Calculated properties

Calculations on cubic ScPdPtIn in F4̄3m with r²SCAN yield a N(EF) including spin-orbit coupling of 0.46 per eV per atom. Calculations on monoclinic Li₂UTi₂Se₆ in C2/m with r²SCAN yield a N(EF) including spin-orbit coupling of 0.31 per eV per atom. Calculations on mitrofanovite Pt₃Te₄ in R3̄m with r2SCAN+rVV10 yield a N(EF) including spin-orbit coupling of 0.30 per eV per atom. Calculations on C14 Laves phase TbRe₂ with r²SCAN yield a N(EF) including spin-orbit coupling of 0.73 per eV per atom. With r²SCAN, we obtain for TiTaP2 in P-3m1 a N(EF) including spin-orbit coupling of 0.68 per eV per atom and a binding energy per atom relative to free atoms (SOC included) of 5.80 eV/atom. Calculations on tetragonal CuIr₂O₆ in P4₂/mnm with r²SCAN yield a N(EF) including spin-orbit coupling of 0.51 per eV per atom and a binding energy per atom relative to free atoms (SOC included) of 4.61 eV/atom. With r²SCAN, we obtain for YPtAg2 in I4/mmm a N(EF) including spin-orbit coupling of 0.32 per eV per atom. Calculations on AgAu4ZnAl2 in R-3m with r²SCAN yield a N(EF) including spin-orbit coupling of 0.23 per eV per atom. With r²SCAN, we obtain for tetragonal Y₃CBi in P4/mbm a N(EF) including spin-orbit coupling of 0.61 per eV per atom. With r²SCAN, we obtain for orthorhombic LaRhIr in Imma a N(EF) including spin-orbit coupling of 0.49 per eV per atom and a binding energy per atom relative to free atoms (SOC included) of 5.93 eV/atom. Calculations on monoclinic HgPtBr₅ in C2/c with r2SCAN+rVV10 yield a N(EF) including spin-orbit coupling of 0.06 per eV per atom. With r2SCAN+rVV10, we obtain for Sc3Te4 in Pbam a N(EF) including spin-orbit coupling of 0.35 per eV per atom. Calculations on YIrCu in Imma with r²SCAN yield a N(EF) including spin-orbit coupling of 0.45 per eV per atom and a binding energy per atom relative to free atoms (SOC included) of 5.39 eV/atom. With r²SCAN, we obtain for Cu5Au2Ga in I4/mmm a N(EF) including spin-orbit coupling of 0.29 per eV per atom. With r²SCAN, we obtain for Hf4GeAs7 in Pm a N(EF) including spin-orbit coupling of 0.18 per eV per atom. Calculations on cubic Mg₂IrCu in Fm3̄m with r²SCAN yield a N(EF) including spin-orbit coupling of 0.34 per eV per atom and a binding energy per atom relative to free atoms (SOC included) of 3.66 eV/atom. Calculations on tetragonal Ti₂AgAu in P4mm with r²SCAN yield a N(EF) including spin-orbit coupling of 0.50 per eV per atom. With r²SCAN, we obtain for orthorhombic CuNiSnS₄ in Imma a N(EF) including spin-orbit coupling of 0.28 per eV per atom. Calculations on monoclinic In₇Ga₂Bi₂ in C2/m with r²SCAN yield a N(EF) including spin-orbit coupling of 0.43 per eV per atom. With r²SCAN, we obtain for ThPa2Fe in Cmcm a N(EF) including spin-orbit coupling of 1.15 per eV per atom. With r²SCAN, we obtain for tetragonal USbS in P4/nmm a N(EF) including spin-orbit coupling of 0.51 per eV per atom. Calculations on SrCaMg2Au4 in R-3m with r²SCAN yield a N(EF) including spin-orbit coupling of 0.46 per eV per atom. Calculations on tetragonal VW₅Cr₄ in P4/mmm with r²SCAN yield a N(EF) including spin-orbit coupling of 0.52 per eV per atom and a binding energy per atom relative to free atoms (SOC included) of 5.56 eV/atom. With r²SCAN, we obtain for CrAu6In in P4/mmm a N(EF) including spin-orbit coupling of 0.32 per eV per atom. With r2SCAN+rVV10, we obtain for Ba3Rh4Sb4 in Immm a N(EF) including spin-orbit coupling of 0.66 per eV per atom. Calculations on CrPd2Au in P4/mmm with r²SCAN yield a N(EF) including spin-orbit coupling of 0.67 per eV per atom. With r²SCAN, we obtain for PuPb2 in I41/amd a N(EF) including spin-orbit coupling of 1.13 per eV per atom. Calculations on monoclinic SrSnSi in C2/m with r²SCAN yield a N(EF) including spin-orbit coupling of 0.14 per eV per atom. With r²SCAN, we obtain for orthorhombic Sc₆Mn₂Bi in Immm a N(EF) including spin-orbit coupling of 0.51 per eV per atom. Calculations on cubic PdAg₂Bi in F4̄3m with r²SCAN yield a N(EF) including spin-orbit coupling of 0.31 per eV per atom. Calculations on hexagonal Hf₆CuSn₂ in P6̄2m with r²SCAN yield a N(EF) including spin-orbit coupling of 0.70 per eV per atom. With r2SCAN+rVV10, we obtain for tetragonal Au₂InTe₄ in I4₁/amd a N(EF) including spin-orbit coupling of 0.36 per eV per atom.